First-principles data

Within DFT (PBEsol), the Al1 Co3 Nb2(10-10) surface (space group P63/mmc) (4.2 Å thin film) is found to have an E_vac − EF of 4.13 eV.
the TiSi/Si(100) interface, with segregated B was studied in r2SCAN with HSE06 band edges (remark: this method failed its lab check), where its φBn equals 0.42 eV and its φBp equals 0.70 eV.
1T-SnSe2 (space group P-3m1) was studied in r2SCAN+rVV10, where its energy above the convex hull equals 0.0 meV/atom, its energy of cohesion equals 3.40 eV atom⁻¹, its density equals 5.82 g/cm3 and its formation energy E_f calculated with spin–orbit coupling (SOC) equals -0.439 eV atom⁻¹. Experiment gives it a cohesive energy of 3.03 eV per atom (heats of formation), a density of 6.01 g/cm³ (trigonal) and a formation enthalpy of -124.7 kJ/mol (298 K).
Within rMS-RPBEl, the Au1 Ca2 Ga1(110) surface (space group Fm-3m) (10.2 Å thin film) is found to have an E_vac − EF of 2.94 eV.